Computed values

Compound	Space group	Method	Result
AlTlF4	C2/c, no. 15	r2SCAN	rms displacement at 298 K (Tl, a) 0.177 Å; rms displacement at 298 K (Tl, b) 0.148 Å; rms displacement at 298 K (Tl, c) 0.178 Å; rms displacement at 298 K (Al, a) 0.087 Å; rms displacement at 298 K (Al, b) 0.072 Å; rms displacement at 298 K (Al, c) 0.074 Å
low-temperature monoclinic BiBaO3	P2_1/c, no. 14	r2SCAN	rms displacement at 298 K (Ba, a) 0.096 Å; rms displacement at 298 K (Ba, b) 0.111 Å; rms displacement at 298 K (Ba, c) 0.097 Å; rms displacement at 298 K (Bi, a) 0.069 Å; rms displacement at 298 K (Bi, b) 0.071 Å; rms displacement at 298 K (Bi, c) 0.069 Å
CrAuF6	R-3, no. 148	r²SCAN+U	rms displacement at 298 K (Au, c) 0.077 Å; rms displacement at 298 K (Au, perpendicular to c) 0.080 Å; rms displacement at 298 K (Cr, c) 0.074 Å; rms displacement at 298 K (Cr, perpendicular to c) 0.080 Å; rms displacement at 298 K (F, c) 0.119 Å; rms displacement at 298 K (F, perpendicular to c) 0.107 Å
ZnCdTeSe	Cc, no. 9	r²SCAN+rVV10	rms displacement at 298 K (Cd, a) 0.136 Å; rms displacement at 298 K (Cd, b) 0.139 Å; rms displacement at 298 K (Cd, c) 0.141 Å; rms displacement at 298 K (Zn, a) 0.129 Å; rms displacement at 298 K (Zn, b) 0.131 Å; rms displacement at 298 K (Zn, c) 0.126 Å
Zn2GeSiP4	I-4	r2SCAN	rms displacement at 298 K (Zn, c) 0.094 Å; rms displacement at 298 K (Zn, perpendicular to c) 0.092 Å; rms displacement at 298 K (Ge, c) 0.076 Å; rms displacement at 298 K (Ge, perpendicular to c) 0.077 Å; rms displacement at 298 K (Si, c) 0.075 Å; rms displacement at 298 K (Si, perpendicular to c) 0.077 Å
MgTi4P6O24	R-3, no. 148	r2SCAN	rms displacement at 298 K (Mg, c) 0.072 Å; rms displacement at 298 K (Mg, perpendicular to c) 0.098 Å; rms displacement at 298 K (Ti, c) 0.065 Å; rms displacement at 298 K (Ti, perpendicular to c) 0.067 Å; rms displacement at 298 K (P, c) 0.073 Å; rms displacement at 298 K (P, perpendicular to c) 0.063 Å
ScAu3O6	P-1, no. 2	r2SCAN	rms displacement at 298 K (O, a) 0.114 Å; rms displacement at 298 K (O, b) 0.097 Å; rms displacement at 298 K (O, c) 0.092 Å
wurtzite-stannite MnCu2GeS4	-	r2SCAN	rms displacement at 298 K (Cu, a) 0.125 Å; rms displacement at 298 K (Cu, b) 0.126 Å; rms displacement at 298 K (Cu, c) 0.118 Å; rms displacement at 298 K (Mn, a) 0.109 Å; rms displacement at 298 K (Mn, b) 0.117 Å; rms displacement at 298 K (Mn, c) 0.111 Å
MnP2O6	C2/c, no. 15	r²SCAN+U	rms displacement at 298 K (Mn, a) 0.082 Å; rms displacement at 298 K (Mn, b) 0.090 Å; rms displacement at 298 K (Mn, c) 0.095 Å; rms displacement at 298 K (P, a) 0.075 Å; rms displacement at 298 K (P, b) 0.090 Å; rms displacement at 298 K (P, c) 0.070 Å
CdCu2GeTe2Se2	C2, no. 5	r²SCAN+rVV10	rms displacement at 298 K (Ge, a) 0.101 Å; rms displacement at 298 K (Ge, b) 0.104 Å; rms displacement at 298 K (Ge, c) 0.104 Å; rms displacement at 298 K (Te, a) 0.114 Å; rms displacement at 298 K (Te, b) 0.111 Å; rms displacement at 298 K (Te, c) 0.109 Å
SnSrB2S6	R-3, no. 148	r2SCAN	rms displacement at 298 K (S, c) 0.171 Å; rms displacement at 298 K (S, perpendicular to c) 0.119 Å
NiPbF6	R-3, no. 148	r²SCAN+U	rms displacement at 298 K (Pb, c) 0.084 Å; rms displacement at 298 K (Pb, perpendicular to c) 0.091 Å; rms displacement at 298 K (Ni, c) 0.086 Å; rms displacement at 298 K (Ni, perpendicular to c) 0.094 Å; rms displacement at 298 K (F, c) 0.127 Å; rms displacement at 298 K (F, perpendicular to c) 0.120 Å
NiSi2	Cmce, no. 64	r2SCAN	rms displacement at 298 K (Ni, a) 0.062 Å; rms displacement at 298 K (Ni, b) 0.071 Å; rms displacement at 298 K (Ni, c) 0.071 Å; rms displacement at 298 K (Si, a) 0.072 Å; rms displacement at 298 K (Si, b) 0.071 Å; rms displacement at 298 K (Si, c) 0.070 Å
NiBiSbO6	P4_2nm, no. 102	r²SCAN+U	rms displacement at 298 K (O, c) 0.066 Å; rms displacement at 298 K (O, perpendicular to c) 0.088 Å
CrCaF5	C2/c, no. 15	r²SCAN+U	rms displacement at 298 K (F, a) 0.140 Å; rms displacement at 298 K (F, b) 0.134 Å; rms displacement at 298 K (F, c) 0.139 Å
AuKS	Cmcm, no. 63	r²SCAN+rVV10	rms displacement at 298 K (S, a) 0.175 Å; rms displacement at 298 K (S, b) 0.143 Å; rms displacement at 298 K (S, c) 0.161 Å
monoclinic K2TeCl6	-	r²SCAN+rVV10	rms displacement at 298 K (K, a) 0.231 Å; rms displacement at 298 K (K, b) 0.219 Å; rms displacement at 298 K (K, c) 0.210 Å; rms displacement at 298 K (Te, b) 0.164 Å; rms displacement at 298 K (Te, c) 0.153 Å
InPO4	Pnma	r2SCAN	rms displacement at 298 K (O, a) 0.092 Å; rms displacement at 298 K (O, b) 0.085 Å; rms displacement at 298 K (O, c) 0.092 Å
BaMoO6Se	P2_1/c, no. 14	r2SCAN	rms displacement at 298 K (Ba, a) 0.119 Å; rms displacement at 298 K (Ba, b) 0.101 Å; rms displacement at 298 K (Ba, c) 0.098 Å; rms displacement at 298 K (Mo, a) 0.086 Å; rms displacement at 298 K (Mo, b) 0.079 Å; rms displacement at 298 K (Mo, c) 0.090 Å
6H hexagonal perovskite MoCr2Ba3O9	-	r²SCAN+U	rms displacement at 298 K (Ba, c) 0.080 Å; rms displacement at 298 K (Ba, perpendicular to c) 0.073 Å; rms displacement at 298 K (Cr, c) 0.056 Å; rms displacement at 298 K (Cr, perpendicular to c) 0.058 Å; rms displacement at 298 K (Mo, c) 0.051 Å; rms displacement at 298 K (Mo, perpendicular to c) 0.053 Å
double perovskite MnNiLa2O6	P2_1/c, no. 14	r²SCAN+U	rms displacement at 298 K (La, a) 0.070 Å; rms displacement at 298 K (La, b) 0.073 Å; rms displacement at 298 K (La, c) 0.070 Å; rms displacement at 298 K (Ni, a) 0.060 Å; rms displacement at 298 K (Ni, b) 0.060 Å; rms displacement at 298 K (Ni, c) 0.061 Å
TaCu3TeS3	R3m, no. 160	r2SCAN	rms displacement at 298 K (S, c) 0.100 Å; rms displacement at 298 K (S, perpendicular to c) 0.097 Å
BiCoO5As	P-1, no. 2	r²SCAN+U	rms displacement at 298 K (As, a) 0.081 Å; rms displacement at 298 K (As, b) 0.079 Å; rms displacement at 298 K (As, c) 0.072 Å; rms displacement at 298 K (O, a) 0.098 Å; rms displacement at 298 K (O, b) 0.105 Å; rms displacement at 298 K (O, c) 0.097 Å
BeLiP	P4/nmm, no. 129	r2SCAN	rms displacement at 298 K (Li, c) 0.118 Å; rms displacement at 298 K (Li, perpendicular to c) 0.144 Å; rms displacement at 298 K (Be, c) 0.095 Å; rms displacement at 298 K (Be, perpendicular to c) 0.091 Å; rms displacement at 298 K (P, c) 0.078 Å; rms displacement at 298 K (P, perpendicular to c) 0.078 Å
SrCuSn2	Cmcm	r2SCAN	rms displacement at 298 K (Sn, a) 0.130 Å; rms displacement at 298 K (Sn, b) 0.092 Å; rms displacement at 298 K (Sn, c) 0.088 Å
Fe2CaAs2	I4/mmm, no. 139	r2SCAN	rms displacement at 298 K (Ca, c) 0.147 Å; rms displacement at 298 K (Ca, perpendicular to c) 0.113 Å; rms displacement at 298 K (Fe, c) 0.121 Å; rms displacement at 298 K (Fe, perpendicular to c) 0.094 Å; rms displacement at 298 K (As, c) 0.107 Å; rms displacement at 298 K (As, perpendicular to c) 0.102 Å
Al2(SeO4)3	R-3	r2SCAN	rms displacement at 298 K (Al, c) 0.075 Å; rms displacement at 298 K (Al, perpendicular to c) 0.073 Å; rms displacement at 298 K (Se, c) 0.073 Å; rms displacement at 298 K (Se, perpendicular to c) 0.067 Å; rms displacement at 298 K (O, c) 0.108 Å; rms displacement at 298 K (O, perpendicular to c) 0.101 Å
GaSc3O6	Cmc2_1, no. 36	r2SCAN	rms displacement at 298 K (O, a) 0.078 Å; rms displacement at 298 K (O, b) 0.075 Å; rms displacement at 298 K (O, c) 0.070 Å